triclinic La5ThTaO12 (space group P1), spin-restricted; r2SCAN; volumetric mass density 7.12 g/cm3; crystal binding energy relative to isolated atoms 7.29 eV atom⁻¹
hexagonal Ba3HfRu2O9 (space group P63/mmc); r2SCAN; cell volume per atom 14 Å³/atom
triclinic C12H17Cl3N2Pd (space group P-1); r²SCAN+rVV10; energy above the convex hull 196 meV/atom; crystal binding energy relative to isolated atoms 4.45 eV atom⁻¹; volumetric mass density 1.85 g/cm3
monoclinic C14H12FeN2O6 (space group C2/c); r²SCAN+rVV10; n(N 2p) per atom summed over filled states 3.2; nitrogen 2p band centre (filled states only, valence band top at zero) -6.06 eV; n(H 1s) per atom summed over filled states 0.6; hydrogen 1s band centre (filled states only, valence band top at zero) -7.75 eV; n(Fe 3d) per atom summed over filled states 6.1; iron 3d band centre (filled states only, valence band top at zero) -3.20 eV
orthorhombic ScMgPt (space group Cmcm); r2SCAN; compression modulus 105 GPa
monoclinic Cu2GeS3; rVV10; cell volume per atom 19 Å³/atom
orthorhombic MgCuP (space group Pnma); r2SCAN; per-axis rms displacement of Mg atoms from equilibrium at 0 K 0.058 Å; per-axis rms displacement of Cu atoms from equilibrium at 0 K 0.050 Å; per-axis rms displacement of P atoms from equilibrium at 0 K 0.048 Å
Ba2Cu3RhF12 (space group R-3m); r2SCAN; net magnetization 0.089 T; spin polarization at E_F -100 %